With r2SCAN+rVV10, we obtain for C$_{17}$H$_{18}$BrO$_{2}$P [P$\bar{1}$] a field gradient Vzz (P) of 2.30 ×10²¹ V/m², a field gradient's asymmetry (P) of 0.44, a field gradient Vzz (Br) of 75.3 ×10²¹ V/m², a field gradient's asymmetry (Br) of 0.09, a quadrupole coupling size (Br) of 562 MHz and a highest NQR line (Br) of 282 MHz. With r2SCAN+U, we obtain for FeCrV4O12 [C2] (at 600 K) a lattice thermal conductivity of 2.1 W/(m K), an isotopically pure lattice thermal conductivity of 2.1 W/(m K), a lattice thermal conductivity in 100 nm grains of 1.9 W/(m K), a lattice thermal diffusivity of 0.74 mm²/s, an isochoric heat capacity of 2.87 MJ/(m³ K) and a heat capacity weighted anharmonic linewidth percent of frequency of 5.7. With r2SCAN, we obtain for Ag$_{2}$ZnSiO$_{4}$ [Pc] a shear modulus of 18.4 GPa, a Young's modulus of 52.4 GPa, a Poisson ratio of 0.42, a density of 5.97 g/cm³, a hydrostatic bulk modulus of 110 GPa and a universal anisotropy index of 0.44. With r2SCAN, we obtain for TlYZnS$_{3}$ [Cmcm] an electron density of states mass of 2.3 m_e, an effective density of conduction states at 300 K of 9e+19 per cm³, a distance to the next conduction band of 0.00 eV, a hole mass of 0.96 m_e, a hole density of states mass of 1.2 m_e and an effective density of valence states at 300 K of 3.2e+19 per cm³.